Calculated properties

GGA-PBEsol run on Ag13Bi6Mn2O18 [R3m], close dopant pair finished: density of states within about 0.4 eV of the Fermi level = 0.164 states/eV per atom, spin polarisation near the Fermi level = 20.19 %, net spin moment of the cell = 4.713 μB, largest spin moment on one atom = 1.875 μB, interaction energy of the pair (negative for attraction) = 0.714 eV
r²SCAN run on InLaO6Te [P312] finished: largest shear thickness coupling k2 = 1.4 %, largest clamped film e31f = 0.50 C/m², largest harvesting figure = 2.1 GPa
r²SCAN run on CdFe4O12Sr3 [I4/mmm] finished: energy of formation = -2.03 eV/atom
r²SCAN run on LaRhSi [P213], Ge substituting for Si, 1 in 8 finished: density of states within about 0.4 eV of the Fermi level = 0.414 states/eV per atom
r2SCAN+rVV10 run on monoclinic HfO2 (11-1) with a monoclinic MgWO4 (11-1) overlayer finished: work of separation = 1.61 J/m², shortest distance across = 1.96 Å, interface dipole = -0.24 eV
r2SCAN+U+rVV10 run on Cs2NiO2 [I4/mmm] finished: electron density of states mass = 22 m_e, effective density of conduction states at 300 K = 2.5e+21 per cm³, distance to the next conduction band of its spin = 0.00 eV, hole mass = 20 m_e, hole density of states mass = 19 m_e, effective density of valence states at 300 K = 2.1e+21 per cm³
r2SCAN+rVV10 run on C2/m BiSe2(100) on P21/c As2Se3(010) finished: work of separation = 0.397 J/m², shortest distance across = 3.06 Å, interface dipole = -0.245 eV
PBE0 run on Hf2O7Sr3 [Ccce] finished: volume = 14.6 Å³/atom
r2SCAN+rVV10 run on Cu2GeSeTe2 [Imm2] finished: reflectance (450 nm) = 33 %, reflectance (550 nm) = 27 %, reflectance (633 nm) = 28 %, reflectance (650 nm) = 29 %
HSE run on B11 AgTi (remark: doubtful) finished: density of states within about 0.2 eV of the Fermi level = 0.268 states/eV per atom, mean Fermi velocity = 6.146 10⁵ m/s
r2SCAN+rVV10 run on Ce2Rb3S6Th [C2/m] finished: nearest neighbours (Th–S) = 2.82 Å, nearest neighbours (Ce–S) = 2.90 Å, nearest neighbours (Rb–S) = 3.31 Å
r2SCAN + SOC run on AuNaO8S2 [P21/c], electron carriers (remark: The electrons are so heavy that they may hop rather than move in bands, which the calculation assumes) finished: Seebeck coefficient at 600 K (doping 1e+18 per cm³) = -822 μV/K, Seebeck coefficient at 600 K (doping 1e+19 per cm³) = -623 μV/K, Seebeck coefficient at 600 K (doping 1e+20 per cm³) = -424 μV/K, Seebeck coefficient at 600 K (doping 1e+21 per cm³) = -220 μV/K
r2SCAN + SOC run on ZnMnCr4Te8 [F-43m] finished: orbital moments (spins along a, Mn) = 0.029 μB, orbital moments (spins along a, Cr) = 0.017 μB
GGA-PBEsol run on In3RhTe (110) [Pnma] (remark: perhaps lowered by a distortion) finished: surface energy = 0.45 J/m2
r2SCAN+rVV10 run on AgBiTeSe [P3m1] finished: energy of formation = -0.23 eV/atom
PET-MAD-S 1.6 (machine-learned potential) run on Zn3Sn3Se2Te4 [C2/m] (remark: doubtful: it relaxed to a cell whose proportions differ from the given one's by over 8%) finished: bulk modulus = 30 GPa
r²SCAN run on GaZr5 [Cmmm] finished: plasma frequency = 3.17 eV, rms Fermi velocity = 2.71 ×10⁵ m/s, resistivity times mean free path = 14.2 ×10⁻¹⁶ Ω m², lowest plasma frequency = 3.13 eV, highest plasma frequency = 3.19 eV, resistivity times mean free path along best axis = 12.9 ×10⁻¹⁶ Ω m²
r2SCAN+rVV10 shifted to the HSE06 gap run on BrI2InSr [Cmcm] finished: refractive index at long wavelengths = 2.10, electronic permittivity = 4.39, refractive index at 589 nm = 2.19, birefringence at long wavelengths = 0.026, birefringence at 589 nm = 0.039, Abbe number = 15
HSE run on P-doped TiC(111)/4H-SiC(000-1) interface (P on Si site), 3.05×10¹⁴ atoms/cm² (remark: a nearly equal site gives another shift; the reference site may not be converged; an idealized interface; the same calculation in r2SCAN failed its lab check on Si and Ge) finished: segregation energy (from the interior of 4H-SiC) = -0.18 eV
r2SCAN+rVV10 run on amorphous Al0.6Zn0.27P0.13O1.495 (remark: a learned potential made the glass) finished: harmonic heat capacity (100 K) = 0.244 J/(g K), harmonic heat capacity (150 K) = 0.382 J/(g K), harmonic heat capacity (200 K) = 0.499 J/(g K), harmonic heat capacity (250 K) = 0.593 J/(g K), harmonic heat capacity (300 K) = 0.669 J/(g K), harmonic heat capacity (400 K) = 0.775 J/(g K)
PET-MAD-S 1.6 (machine-learned potential) run on Ga4HgP4Se [R3m] finished: volume = 21.7 Å³/atom
r2SCAN+rVV10 run on C30H2F20O4Pt [P-1] finished: energy above hull = 344 meV/atom, cohesive energy = 5.48 eV/atom, density = 2.49 g/cm³, formation energy with spin-orbit coupling = -0.723 eV/atom
r²SCAN run on HoAuPb [F-43m] finished: bulk modulus = 83 GPa
r²SCAN run on monoclinic HfO2 [P21/c], Al on Hf's site next to Si on Hf's site (remark: some electrons of Al_Hf–Si_Hf(-3) may be the host's own; some electrons of Si_Hf(-2) may be the host's own) finished: binding energy (positive if they attract) (Al_Hf(-1) + Si_Hf(-2) → Al_Hf–Si_Hf(-3)) = 0.05 eV